r²SCAN predicts that Ca8PdZn2 (space group C2/m) has a total spin moment of 0.4 μB/formula unit.
r²SCAN predicts that Gd₂Pd₆In (space group P3̄m1, no. 164) (remark: another spin order may be lower) has a total spin moment of 14.39 μB/formula unit.
r²SCAN predicts that PbAlF₇ (space group P1̄, no. 2) has a total spin moment of 0.00 μB/formula unit.
HSE06 gives Ag₂BaSiTe₄ (space group I4̄2m, no. 121) a total spin moment of 0.00 μB/formula unit.
PBEsol predicts that UBi2 (space group P4/nmm) (remark: not the ground state) has a total spin moment of 2.02 μB/formula unit.
PBEsol predicts that MgBeMn₂Te₄ (space group R3m, no. 160) (remark: not the ground state) has a total spin moment of 9.84 μB/formula unit.
r2SCAN+U+rVV10 gives Fe₁₄O₂₁·3H₂O (space group C2, no. 5) a total spin moment of 0.00 μB/formula unit.
r2SCAN+rVV10 gives HfNiGe (space group F4̄3m, no. 216) a total spin moment of 0.00 μB/formula unit.
r²SCAN predicts that Cs₂BeO₂ (space group I4/mmm, no. 139) has a total spin moment of 0.00 μB/formula unit.
r²SCAN gives NiPd₄Cu (space group P4/mmm, no. 123) a total spin moment of 1.87 μB/formula unit.
PBEsol gives MnZnTe₂ (space group P3̄m1, no. 164) (remark: another spin order may be lower) a total spin moment of 4.45 μB/formula unit.
r²SCAN predicts that Sc3SiSe2 (space group C2/c) has a total spin moment of 0.00 μB/formula unit.
rVV10 gives L12 Ni₃Si a total spin moment of 0.00 μB/formula unit.
HSE06 predicts that FeSi₄O₄ (space group Cmmm, no. 65) (remark: another spin order may be lower) has a total spin moment of 2.56 μB/formula unit.
r²SCAN gives NaGaOSe (space group P6̄2m, no. 189) a total spin moment of 0.00 μB/formula unit.
r²SCAN gives Ti3AgN (space group Cmcm) a total spin moment of 0.00 μB/formula unit.